Simulation summary

Crystal; Symmetry; Theory; Remark; Result
KSbO2; Pbcm, no. 57; r²SCAN+rVV10; -; total magnetic moment 0.00 μB per formula unit
Tl2CuMnCl6; Cmcm, no. 63; r²SCAN+U; -; net moment 4.0 μB/formula unit
Ni2VGa; Fm-3m; DFT-r2SCAN; -; magnetic moment 0.00 μB/formula unit
CsAgI2; Cmc21; DFT-r2SCAN; -; magnetic moment 0.00 μB per formula unit
NaMn2Cl6; C2, no. 5; DFT-r2SCAN; -; magnetic moment per formula unit 9.0 μB
TlMgPO4·6H2O; Pmn2_1, no. 31; r²SCAN+rVV10; -; net magnetic moment 0.00 μB per formula unit
PaTaN3; Pnma; DFT-r2SCAN; -; net moment per formula unit 0.00 μB
CaRhAs2; Cmcm, no. 63; DFT-r2SCAN; -; magnetic moment 0.00 μB per formula unit
YPdGa2; Cmcm, no. 63; DFT-r2SCAN; -; net magnetic moment 0.00 μB per formula unit
YHf4Mn5; P4/mmm; DFT-PBEsol; another spin order may be lower; net moment per formula unit 4.94 μB
RbIrPoO6; P312, no. 149; mBEEF; other calculations of this phase find no net moment; total spin moment 2.00 μB/formula unit
ZnSi3P2; I-4m2, no. 119; DFT-r2SCAN; -; total spin moment 0.00 μB/formula unit
Zr2Fe2Al; Immm; DFT-r2SCAN; -; total magnetic moment 0.00 μB/formula unit
ZrTiCo; Imma, no. 74; DFT-r2SCAN; the magnetic order is undecided; magnetic moment 0.00 μB/formula unit
BaMnS2; Pnma, no. 62; r²SCAN+rVV10; -; net moment 0.00 μB/formula unit
Mn4Ru2AlGa5; I4mm; DFT-r2SCAN; not the ground state; total spin moment 14.07 μB per formula unit
VMn2Ga; I4/mmm, no. 139; DFT (LDA); "doubtful; another spin order may be lower"; net magnetic moment 1.97 μB/formula unit
Cs2Co3F8; C2/m, no. 12; r²SCAN+U; -; total spin moment per formula unit 9.00 μB
Ir2Ga2Sn; P-4c2, no. 116; DFT-r2SCAN; -; magnetic moment per formula unit 0.00 μB
Sc3VIr4; R-3m, no. 166; DFT (LDA); another spin order may be lower; magnetic moment per formula unit 1.63 μB
BaAg4PbS4; P-3m1, no. 164; DFT-HSE06; -; magnetic moment 0.00 μB per formula unit
SrCaCuO3; C2/m, no. 12; DFT-r2SCAN; -; magnetic moment 0.00 μB/formula unit
CuCd2(AsO4)2; P-1, no. 2; r²SCAN+U; -; total spin moment 0.00 μB per formula unit
La5Ir2; C2/c, no. 15; DFT-r2SCAN; the magnetic order is undecided; magnetic moment 0.36 μB/formula unit